Simulation summary

r2SCAN meta-GGA predicts that Y8Cu7MgO20 [P1] has an energy above hull of 41 meV/atom, a cohesive energy of 5.87 eV/atom and a density of 5.28 g/cm³. r2SCAN + spin-orbit coupling gives electrons in BN [P-6m2] a Seebeck coefficient at 300 K (doping 1e+18 per cm³) of -660 μV/K, a Seebeck coefficient at 300 K (doping 1e+19 per cm³) of -462 μV/K, a Seebeck coefficient at 300 K (doping 1e+20 per cm³) of -266 μV/K and a Seebeck coefficient at 300 K (doping 1e+21 per cm³) of -97 μV/K. HSE06 hybrid DFT gives SiC2N4 [Pn-3m] (under biaxial strain of +3% in the (001) plane) a density of 1.245 g/cm³, a mean distance to the nearest neighbour of 1.267 Å, a shortest distance from C to its first shell of neighbours of 1.199 Å, a longest distance from C to its first shell of neighbours of 1.199 Å and a strain normal to the (001) plane of -6.909 %. r2SCAN meta-GGA predicts that Ti2NiCu3 [Fddd] has a states at the Fermi level per eV per atom of its element (Ti 3d) of 0.53, a states at the Fermi level per eV per atom of its element (Ni 3d) of 0.16 and a states at the Fermi level per eV per atom of its element (Cu 3d) of 0.054.